DFT results

Pd8PtAs (C2/m, #12)
functional: DFT (PBE)
volume of the conventional unit cell: 618.0 Å³
number of formula units Z: 4

HfO2 (P42/nmc)
functional: DFT-LDA
volume of the conventional unit cell: 63.39 Å³
number of formula units Z: 2
volume per atom: 10.57 Å³

Ta5NbC6 (Cmmm, #65)
functional: WC
volume of the conventional unit cell (24 atoms): 264.4 Å³

Cu2BeSiTe4 (I-4)
functional: r2SCAN meta-GGA
volume of the conventional unit cell: 400.3 Å³
number of formula units Z: 2